CdGeCl<sub>6</sub> (R3) | SevenNet-l3i5+D3(BJ) (machine-learned potential) | volume of the unit cell (hexagonal axes): 602.5 Å³ | number of atoms in the cell: 24
SrCu16Be7SnSi7Te32 (P-42m) | HSEsol | volume of the unit cell (64 atoms): 1626 Å³
SnCSi22 (Amm2) | AM05 | volume of the unit cell (48 atoms): 944.5 Å³ | volume per atom: 19.68 Å³
AlGa3N3As (Cm) | BEEF-vdW | volume of the unit cell: 229.2 Å³ | number of formula units Z: 2
SrNiHfS3 (P21/m) | r2SCAN | volume of the unit cell: 240.2 Å³ | number of atoms in the cell: 12 | volume per atom: 20.02 Å³
CoMnF<sub>6</sub> (P-1) | r²SCAN+U | volume of the unit cell: 96.40 Å³ | number of atoms in the cell: 8 | volume per atom: 12.05 Å³
LaIrIn<sub>2</sub> (Pbcm) | r2SCAN | volume of the unit cell (Z = 4): 373.8 Å³
ScZnSb<sub>2</sub> (Cm) | r2SCAN | volume of the unit cell: 180.6 Å³ | number of formula units Z: 2
GdCr<sub>2</sub> (C2) | r²SCAN+rVV10 | volume of the unit cell (Z = 4): 248.9 Å³
rock-salt ZrN (Fm-3m) | LDA | volume of the unit cell (Z = 4): 91.84 Å³
In<sub>4</sub>TeSe<sub>2</sub>S (Fmm2) | PET-OMAD-S (machine-learned potential) | volume of the unit cell: 865.3 Å³ | number of formula units Z: 4 | volume per atom: 27.04 Å³
LaRhPdBiAs (P4/nmm) | PBEsol | volume of the unit cell (Z = 2): 210.0 Å³ | volume per atom: 21.00 Å³
V<sub>12</sub>Ge<sub>3</sub>Si (Pmmm) | r2SCAN | volume of the unit cell (16 atoms): 210.4 Å³
Au<sub>2</sub>TlSb (P-6m2) | r2SCAN | volume of the unit cell: 95.88 Å³ | number of atoms in the cell: 4
4H-SnS<sub>2</sub> | HSE06+D3 | volume of the unit cell (Z = 2): 130.9 Å³
Cd<sub>2</sub>Mg<sub>2</sub>HgZnS<sub>6</sub> (Cm) | PBEsol | volume of the unit cell (24 atoms): 553.8 Å³